crystal & space group & method & result \\
\hline
NiPtO2 & I4122 & r2SCAN+U & volume of the conventional unit cell 191.0 Å³; number of atoms in the cell 16 \\
orthorhombic MnAmO₃ & Pnma, no. 62 & r2SCAN+U & cell volume 239.0 Å³; number of atoms in the cell 20 \\
cubic LiPt₂ & Fd-3m, no. 227 & DFT (PBE) & unit-cell volume (Z = 8) 410.5 Å³ \\
monoclinic barium pyroarsenate & C2/m, no. 12 & MACE-MPA-0 (machine-learned potential) & unit cell volume (22 atoms) 422.1 Å³; volume per atom 19.19 Å³ \\
trigonal MgPbSnS₃ & P3m1, no. 156 & DFT (LDA) & unit cell volume (6 atoms) 130.2 Å³ \\
triclinic HfTi₂VO₈ & P-1, no. 2 & DFT (PBEsol) & unit cell volume (12 atoms) 128.2 Å³ \\
C40 tantalum disilicide & P6₄22, no. 181 & HSE06+D3 & conventional cell volume (Z = 3) 124.1 Å³ \\
tetragonal InGa₂P₃ & I-4m2, no. 119 & PET-OMAD-S (machine-learned potential) & cell volume 261.6 Å³; number of formula units Z 2 \\
tetragonal NaBaAgGeSe₄ & I-4, no. 82 & SevenNet-0 (machine-learned potential) & unit cell volume 457.8 Å³; number of atoms in the cell 16 \\
Cd6Se3Te2S & P31m & DFT (r2SCAN) & cell volume 362.8 Å³; number of atoms in the cell 12; volume per atom 30.23 Å³ \\
monoclinic HfTiS₄ & C2/c, no. 15 & PET-OMat-S+D3(BJ) (machine-learned potential) & volume of the unit cell 477.8 Å³; number of formula units Z 4; volume per atom 19.91 Å³ \\
InAlO3 & R3c & SCAN+rVV10 & cell volume (hexagonal axes) 302.7 Å³; number of atoms in the cell 30 \\
monoclinic lanthanum yttrium oxide & C2/m, no. 12 & hybrid DFT (HSE06) & unit cell volume 299.7 Å³; number of atoms in the cell 20 \\
monoclinic Tl₃DySe₃ & P2₁/m, no. 11 & DFT (r2SCAN) & unit cell volume (Z = 2) 457.8 Å³ \\
tetragonal Sc₂Se & I4/mmm, no. 139 & DFT (LDA) & cell volume (Z = 4) 216.9 Å³; volume per atom 18.07 Å³ \\
tetragonal ordered Zr₀.₅Hf₀.₅O₂ & P-4m2, no. 115 & SevenNet-0 (machine-learned potential) & unit cell volume (6 atoms) 68.97 Å³ \\
RbNiN2 & P4/mmm & DFT (r2SCAN) & unit cell volume (Z = 1) 84.96 Å³ \\
cubic Pb₂GaF₇ & Fm-3m, no. 225 & DFT (r2SCAN) & unit-cell volume 589.2 Å³; number of formula units Z 4 \\
GaAl2P2As & P3m1 & DFT (PBEsol) & cell volume V 126.9 Å³; number of formula units Z 1; volume per atom 21.15 Å³ \\
monoclinic C₁₈H₆Ag₂N₁₄ & P2₁/c, no. 14 & r2SCAN+rVV10 & unit-cell volume (Z = 2) 946.4 Å³ \\
cubic NaIn₅Se₈ & F-43m, no. 216 & r2SCAN+rVV10 & conventional cell volume (56 atoms) 1498 Å³ \\
Li2Al2SeS3 & C2 & DFT (PBEsol) & cell volume V 328.2 Å³; number of formula units Z 2 \\
trigonal ordered Ge₀.₂₅Si₀.₇₅O₂ & P3, no. 143 & MACE-MPA-0 (machine-learned potential) & unit cell volume 201.1 Å³; number of atoms in the cell 12 \\
magnesiochromite (magnesium chromite) & - & r2SCAN+U & volume of the conventional unit cell 581.3 Å³; number of atoms in the cell 56 \\
trigonal Ni₂Te & P-3m1, no. 164 & r2SCAN+rVV10 & volume of the unit cell (6 atoms) 101.8 Å³; volume per atom 16.96 Å³ \\
tetragonal Ti₄IrCu & P4/mmm, no. 123 & r2SCAN+SOC & unit cell volume (6 atoms) 92.03 Å³ \\
tetragonal SrAuZnAs₂ & I-4m2, no. 119 & PET-MAD-S 1.6 (machine-learned potential) & cell volume V (10 atoms) 216.3 Å³ \\
chalcopyrite copper gallium diselenide & - & r2SCAN+D3(BJ)-ATM & conventional cell volume 344.8 Å³; number of formula units Z 4 \\
rhombohedral TaMo₆ & R-3m, no. 166 & EAM (force field) & cell volume (hexagonal axes) 333.7 Å³; number of atoms in the cell 21 \\
CH3NH3TlGe2Br6 & R3 & r2SCAN+rVV10 & unit-cell volume (hexagonal axes) 1070 Å³; number of atoms in the cell 51 \\
CrZrN2 & P4/mmm & DFT (r2SCAN) & unit cell volume (4 atoms) 43.69 Å³ \\
tetragonal Cs₂Na₂Mg₄As₃P & I4mm, no. 107 & PET-MAD-S 1.6+D3(BJ) (machine-learned potential) & unit cell volume 659.7 Å³; number of atoms in the cell 24 \\